crystal	symmetry	functional	remark	result
GaTiN	Cmcm, #63	r2SCAN	-	unit cell volume 1063 Å³; number of formula units Z 28
Ba<sub>4</sub>Si<sub>5</sub>Ge<sub>3</sub>	R3, #146	r2SCAN	-	unit-cell volume (hexagonal axes) 947.9 Å³; number of formula units Z 3
InAl<sub>3</sub>Sb<sub>4</sub>	Pm, #6	PBE	-	cell volume 253.2 Å³; number of formula units Z 1
VWMoMn	P4/nmm	r2SCAN	-	volume of the conventional unit cell (Z = 2) 110.6 Å³
CdHgZnTe<sub>3</sub>	P3m1, #156	r2SCAN	-	cell volume (Z = 1) 197.5 Å³
LaHf2CuP4	Cmcm	r2SCAN	-	volume of the unit cell (Z = 4) 627.2 Å³
Cd4MgSTe4	R3m	r2SCAN+SOC	-	volume of the unit cell (hexagonal axes, 30 atoms) 985.5 Å³; volume per atom 32.85 Å³
MgIn2Te4	Ama2	r2SCAN	-	unit cell volume (28 atoms) 1014 Å³
ZrNiSi	Pnma, #62	r2SCAN	-	unit cell volume (Z = 4) 178.2 Å³; volume per atom 14.85 Å³
Mg<sub>2</sub>Zn<sub>4</sub>Se<sub>5</sub>Te	P3m1, #156	HSE06	-	volume of the conventional unit cell (12 atoms) 303.0 Å³
FeNi<sub>3</sub>B<sub>2</sub>	Fmm2, #42	r2SCAN	-	conventional cell volume (24 atoms) 209.5 Å³; volume per atom 8.730 Å³
Hf<sub>4</sub>TiNbN<sub>6</sub>	P3m1, #156	PET-OMat-S (machine-learned potential)	-	unit-cell volume (Z = 1) 134.9 Å³
Fe21O23	P1	r2SCAN+U	-	cell volume V 459.8 Å³; number of atoms in the cell 44
monazite-type SrSeO<sub>4</sub>	-	MACE-MPA-0 (machine-learned potential)	-	conventional cell volume 371.2 Å³; number of formula units Z 4
Cd<sub>2</sub>ZnN<sub>2</sub>	I4/mmm, #139	PBEsol	-	conventional cell volume 144.7 Å³; number of formula units Z 2
ordered BaSn<sub>0.5</sub>Ge<sub>0.5</sub>	C2, #5	PBEsol	-	volume of the unit cell (8 atoms) 279.2 Å³; volume per atom 34.90 Å³
LaRuSn	P4/nmm, #129	rev-vdW-DF2	-	cell volume (6 atoms) 153.7 Å³
β-GaAlO<sub>3</sub>	-	r2SCAN	-	unit cell volume 196.8 Å³; number of formula units Z 4; volume per atom 9.840 Å³
AlB2-type BaGa<sub>2</sub>	-	MACE-MPA-0 (machine-learned potential)	-	cell volume (3 atoms) 87.72 Å³; volume per atom 29.24 Å³
Fr<sub>2</sub>NbSeCl<sub>5</sub>	I4mm, #107	r2SCAN	-	cell volume 605.4 Å³; number of formula units Z 2; volume per atom 33.63 Å³
Ba<sub>3</sub>Ca<sub>4</sub>H<sub>12</sub>BrCl	P-6, #174	r2SCAN	-	cell volume V 343.8 Å³; number of atoms in the cell 21
TiNbTa2Si8	C222	PET-OMat-S (machine-learned potential)	-	unit-cell volume 701.4 Å³; number of formula units Z 4
Ca2Ir4CdSi3	P-4m2	PBEsol	-	cell volume (10 atoms) 173.6 Å³
La<sub>6</sub>Sb<sub>4</sub>Te<sub>7</sub>	Pmm2, #25	r2SCAN	-	cell volume (Z = 1) 568.8 Å³
LiAuH2	R-3m	r2SCAN	-	unit-cell volume (hexagonal axes) 128.4 Å³; number of atoms in the cell 12
InS	R3m, #160	PET-MAD-S 1.6+D3(BJ) (machine-learned potential)	-	unit cell volume (hexagonal axes, Z = 6) 314.3 Å³
MnCoAs	Pmm2, #25	PBEsol	-	unit cell volume 74.16 Å³; number of atoms in the cell 6
Cs<sub>2</sub>SeBr<sub>6</sub>	Fm-3m, #225	r2SCAN+rVV10	-	unit cell volume 1218 Å³; number of atoms in the cell 36
SrCu<sub>2</sub>B<sub>2</sub>O<sub>6</sub>	I4/mcm, #140	PET-OMat-S+D3(BJ) (machine-learned potential)	not the ground state	unit-cell volume (Z = 4) 543.3 Å³
Sc<sub>4</sub>BiSb<sub>3</sub>S<sub>4</sub>	I4mm, #107	HISS	-	cell volume (24 atoms) 544.1 Å³
Rb2Cu2HfS4	C222	r2SCAN	-	conventional cell volume (18 atoms) 436.4 Å³
HfSi<sub>2</sub>N<sub>4</sub>	Pm, #6	LDA	-	volume of the conventional unit cell (Z = 2) 167.6 Å³